According to r²SCAN+rVV10, BaGeP2 in I-42d (T/K = 600) has a cubic forces at classical thermal displacements percent of harmonic of 27, a four phonon percent of heat carrying phonons scattering of 22 and a tunnelling percent of conductivity of 20.
At the r²SCAN level, orthorhombic perovskite yttrium scandate (T/K = 600) shows a cubic forces at classical thermal displacements percent of harmonic of 19, a four phonon percent of heat carrying phonons scattering of 24 and a tunnelling percent of conductivity of 38.
According to r²SCAN+U, SrMn(BO3)2 in R-3 (T/K = 300) has a cubic forces at classical thermal displacements percent of harmonic of 14, a four phonon percent of heat carrying phonons scattering of 6 and a tunnelling percent of conductivity of 3.
At the r²SCAN+U level, BaMn(SO4)2 in R-3 (at 300 K) shows a cubic forces at classical thermal displacements percent of harmonic of 13, a four phonon percent of heat carrying phonons scattering of 13 and a tunnelling percent of conductivity of 13.
According to r²SCAN, Fe6Ge5 in C2/m (T/K = 600) has a cubic forces at classical thermal displacements percent of harmonic of 26, a four phonon percent of heat carrying phonons scattering of 11 and a tunnelling percent of conductivity of 41.
According to r²SCAN, CuZn2MnS4 in I-42m (T/K = 300) has a cubic forces at classical thermal displacements percent of harmonic of 24, a four phonon percent of heat carrying phonons scattering of 23 and a tunnelling percent of conductivity of 1.
According to r²SCAN, calcium-ferrite-type CaGa2O4 in Pnma (T/K = 300) has a cubic forces at classical thermal displacements percent of harmonic of 14, a four phonon percent of heat carrying phonons scattering of 4 and a tunnelling percent of conductivity of 9.
According to r²SCAN, BaSbAsO6 in P312 (T/K = 300) has a cubic forces at classical thermal displacements percent of harmonic of 12, a four phonon percent of heat carrying phonons scattering of 5 and a tunnelling percent of conductivity of 2.
At the r²SCAN+rVV10 level, tungsten difluoride dioxide in Cmcm (T/K = 600) shows a cubic forces at classical thermal displacements percent of harmonic of 20, a four phonon percent of heat carrying phonons scattering of 24 and a tunnelling percent of conductivity of 12.
According to r²SCAN, Ba3Al2N4 in C2/c (T/K = 300) has a cubic forces at classical thermal displacements percent of harmonic of 16, a four phonon percent of heat carrying phonons scattering of 15 and a tunnelling percent of conductivity of 19.
At the r²SCAN+rVV10 level, SrZnSb in C2/m (T/K = 300) shows a cubic forces at classical thermal displacements percent of harmonic of 19, a four phonon percent of heat carrying phonons scattering of 7 and a tunnelling percent of conductivity of 4.
At the r²SCAN level, NaLa2IrO6 in P2_1/c (T/K = 600) shows a cubic forces at classical thermal displacements percent of harmonic of 24, a four phonon percent of heat carrying phonons scattering of 9 and a tunnelling percent of conductivity of 25.
According to r²SCAN, magnesium pyrovanadate in C2/c (T/K = 300) has a cubic forces at classical thermal displacements percent of harmonic of 15, a four phonon percent of heat carrying phonons scattering of 26 and a tunnelling percent of conductivity of 17.
According to r²SCAN, In6TeO12 in R-3 (T/K = 600) has a cubic forces at classical thermal displacements percent of harmonic of 20, a four phonon percent of heat carrying phonons scattering of 24 and a tunnelling percent of conductivity of 28.
According to r²SCAN+rVV10, iridium(III) bromide in C2/m (T/K = 600) has a cubic forces at classical thermal displacements percent of harmonic of 23, a four phonon percent of heat carrying phonons scattering of 14 and a tunnelling percent of conductivity of 3.
According to r²SCAN, Na3AgS2 in Ibam (T/K = 300) has a cubic forces at classical thermal displacements percent of harmonic of 27, a four phonon percent of heat carrying phonons scattering of 18 and a tunnelling percent of conductivity of 13.
At the r²SCAN+U level, FeVF6 in R-3 (T/K = 600) shows a cubic forces at classical thermal displacements percent of harmonic of 28, a four phonon percent of heat carrying phonons scattering of 17 and a tunnelling percent of conductivity of 19.
According to r²SCAN, SiC in P3m1 (at 600 K) has a cubic forces at classical thermal displacements percent of harmonic of 14, a four phonon percent of heat carrying phonons scattering of 3 and a tunnelling percent of conductivity of 1.
At the r²SCAN+rVV10 level, Cs2Pd3S4 in Fmmm (T/K = 600) shows a cubic forces at classical thermal displacements percent of harmonic of 28, a four phonon percent of heat carrying phonons scattering of 21 and a tunnelling percent of conductivity of 7.
At the r²SCAN level, Y3InO6 in R-3 (at 600 K) shows a cubic forces at classical thermal displacements percent of harmonic of 21, a four phonon percent of heat carrying phonons scattering of 5 and a tunnelling percent of conductivity of 13.
At the r²SCAN level, CaCuAs in P6_3/mmc (T/K = 300) shows a cubic forces at classical thermal displacements percent of harmonic of 20, a four phonon percent of heat carrying phonons scattering of 9 and a tunnelling percent of conductivity of 3.
At the r²SCAN+rVV10 level, ZnAl2Te2Se2 in C2 (T/K = 300) shows a cubic forces at classical thermal displacements percent of harmonic of 18, a four phonon percent of heat carrying phonons scattering of 8 and a tunnelling percent of conductivity of 1.
At the r²SCAN level, Cu2ZnIn2S5 in Cm (T/K = 300) shows a cubic forces at classical thermal displacements percent of harmonic of 22, a four phonon percent of heat carrying phonons scattering of 19 and a tunnelling percent of conductivity of 2.
According to r²SCAN, aluminum selenide in Cc (T/K = 600) has a cubic forces at classical thermal displacements percent of harmonic of 24, a four phonon percent of heat carrying phonons scattering of 19 and a tunnelling percent of conductivity of 6.